Computed values

titanium trifluoride in Cmmm, orthorhombic by DFT-HSE06 => calculated smallest valence-to-conduction band separation at the same k-point 2.67 eV
Nb4Mo2C3As3 in C2/c by DFT-r2SCAN => average net Bader charge per Nb atom 1.52 e, average net Bader charge per Mo atom 1.04 e, average net Bader charge per C atom -1.73 e, average net Bader charge per As atom -0.99 e
CsRbNpBr6 in P-31c, trigonal by DFT-HSE06 => calculated smallest valence-to-conduction band separation at the same k-point 2.95 eV
pinchite (Hg5O4Cl2), (010) slab, Hg termination above HgO2, from the bulk band edges by DFT-HSE06 => E_vac − E_CBM 5.26 eV
MnIrCoAl in P4/nmm, tetragonal, +1.6% uniaxial strain along [001] by DFT-PBEsol => volume per atom 12.5 Å³/atom
CuZnP in P3m1, trigonal by DFT-r2SCAN => 3d orbital population per Cu atom (occupied states) 9.7, DOS-weighted average of E − EF over occupied Cu 3d states -3.72 eV, 3d orbital population per Zn atom (occupied states) 10, DOS-weighted average of E − EF over occupied Zn 3d states -8.12 eV, 3p orbital population per P atom (occupied states) 4.5, DOS-weighted average of E − EF over occupied P 3p states -4.21 eV
K2SiAs2 in Ibam, orthorhombic by r2SCAN+rVV10 => volume per atom 29.0 Å³/atom
PON in P1 by DFT-HSE06 => calculated smallest valence-to-conduction band separation at the same k-point 6.67 eV, calculated Eg (with SOC) 6.67 eV
ZrCr2AlC2 in P63/mmc by r2SCAN+rVV10 => volume per atom 12.4 Å³/atom
Zn2MnO3 in Cmc21, orthorhombic by HSE06+D3 => calculated smallest valence-to-conduction band separation at the same k-point 1.99 eV, mass density 5.35 g/cm3
ZrMoC2 in R-3m by DFT-r2SCAN => volume per atom 11.5 Å³/atom
Mn3Al2B2 in Cmmm by PBEsol+DMFT at 600 K with a fixed double counting, paramagnetic => energy gap from paramagnetic DMFT 0.0 eV, largest instantaneous local magnetic moment along one axis from DMFT 2.70 μ_B, maximum persistent local magnetic moment along one axis in the paramagnetic state (DMFT) 2.20 μ_B
Ba2GaAgO4 in P4/mmm, tetragonal, on the lattice of Ba2ScAgO4 by LMBJ => calculated minimum vertical band gap 2.507 eV
Mg4PtAg3 in P4/mmm by DFT-r2SCAN => λ at the reflectance dip 510 nm, reflectance at the dip minimum 68 %
Ca4HfN4 in P-1, triclinic by DFT-r2SCAN => bulk modulus 95 GPa
Cs2AgAuBr2Cl4 in I4/mmm by r2SCAN+rVV10 => formation energy relative to the convex hull 13 meV per atom, cohesive energy 2.94 eV atom⁻¹, mass density 4.81 g/cm3, formation energy per atom including spin-orbit coupling -1.270 eV atom⁻¹
a-(In2O3)0.869(ZnO)0.131 by r2SCAN+rVV10 (remark: a learned potential made the glass; this method failed its lab check; its conductivities tend to be low) => AF thermal conductivity at 300 K 0.805 W/m-K, thermal diffusivity κ/(ρc) at 300 K 0.325 mm²/s
Rb2NaHoF6 in I4/m by CAM-B3LYP => net magnetization 0.40 μB per atom
VNiP in Pnma, orthorhombic by DFT-r2SCAN => bulk modulus 181 GPa
Au(100)/BaHI(001) junction by r2SCAN+rVV10 => closest atomic contact across the interface 3.03 Å, interfacial dipole 0.670 eV
Rb2ZrBi2 in Ibam, orthorhombic by r2SCAN+rVV10 => 6p orbital population per Bi atom (occupied states) 4.1, band center ε_6p − E_VBM of occupied Bi states -1.55 eV
Ba2Au4Ge3Si in P-4m2, tetragonal by DFT-r2SCAN => free-carrier plasma energy without interband screening 4.64 eV, minimum principal-axis bare plasma energy ħω_p,min 3.20 eV, position of the lowest plasmon resonance 11.87 eV, plasmonic quality factor −ε1/ε2 at 633 nm 0.26, solar absorptance of an opaque sample 41 %, luminous transmittance T_lum for a 10 nm thin film 34 %
TlPdPS4 in I4/mcm by r2SCAN+rVV10 => electron eff. mass (ab plane) 1.2 mₑ, me*[001] 0.49 mₑ
YAuIn2 in I4/mmm, tetragonal by DFT-r2SCAN => PDOS(EF) of yttrium 4d orbitals per eV per atom of Y 0.44, PDOS(EF) of gold 5d orbitals per eV per atom of Au 0.065, PDOS(EF) of indium 5s orbitals per eV per atom of In 0.086, PDOS(EF) of indium 5p orbitals per eV per atom of In 0.26